trigonal EuCd₂As₂ (space group P3̄m1) by MACE-MPA-0 (machine-learned potential) => unit cell volume 127.6 Å³, number of formula units Z 1
Ca2SrCl6 (space group P-62m) by r2SCAN+SOC => cell volume V (9 atoms) 214.5 Å³
monoclinic ordered W₀.₅Mo₀.₅Se₀.₂₅Te₁.₇₅ (space group Pm) by rev-vdW-DF2 => volume of the conventional unit cell (12 atoms) 298.1 Å³, volume per atom 24.84 Å³
rhombohedral HgZnSe₂ (space group R3m) by LDA => cell volume V (hexagonal axes) 297.7 Å³, number of formula units Z 3
rhombohedral CsSbF₆ (space group R3̄) by PBE0 => volume of the conventional unit cell (hexagonal axes) 477.4 Å³, number of formula units Z 3
rhombohedral Al₄C₂Sn (space group R3m) by GGA-PBE => cell volume V (hexagonal axes) 330.1 Å³, number of formula units Z 3
rhombohedral PtCuAl₄ (space group R3̄m) by GGA-PBEsol => volume of the unit cell (hexagonal axes) 296.9 Å³, number of formula units Z 3
orthorhombic Cu₂Ag₃Au₃ (space group Immm) by r²SCAN => cell volume (16 atoms) 254.7 Å³, volume per atom 15.92 Å³
tetragonal Ir₂PtRhAl₂ (space group P4mm) by PET-OMat-S (machine-learned potential) => cell volume 85.26 Å³, number of formula units Z 1, volume per atom 14.21 Å³
orthorhombic Mg₂Y₄Ge₃Sb (space group Amm2) by PET-MAD-S 1.6 (machine-learned potential) => volume of the unit cell 467.0 Å³, number of formula units Z 2, volume per atom 23.35 Å³
trigonal Ag₂Cu₇Sn₂Bi (space group P3m1) by SevenNet-0 (machine-learned potential) => unit cell volume (12 atoms) 196.1 Å³, volume per atom 16.34 Å³
tetragonal CoCu (space group P4/mmm) by GGA-PBEsol => cell volume V 21.98 Å³, number of formula units Z 1, volume per atom 10.99 Å³